Simulation summary

| Formula | Space group | Functional | Remark | Result |
|---|---|---|---|---|
| LaFe4As2 | P42/mnm, no. 136 | r²SCAN | - | net moment per formula unit 10.79 μB |
| ReMn3Al5Si3 | P4mm, no. 99 | r²SCAN | the magnetic order is undecided | total magnetic moment 2.23 μB per formula unit |
| MnFe2PdNi2 | Pmmm, no. 47 | r²SCAN | not the ground state | net magnetic moment 11.05 μB per formula unit |
| CoGe | P-62m, no. 189 | PBE | - | net magnetisation 0.00 μB per formula unit |
| TaCo2 | Fd-3m | r²SCAN | - | net magnetic moment 3.01 μB per formula unit |
| Ti2FePd | Fm-3m, no. 225 | r²SCAN | - | total magnetic moment 0.10 μB per formula unit |
| KNbS2 | P63/mmc, no. 194 | r²SCAN+rVV10 | - | total spin moment per formula unit 0.00 μB |
| Pd7AuGe | Imm2, no. 44 | r²SCAN | - | magnetic moment per formula unit 0.00 μB |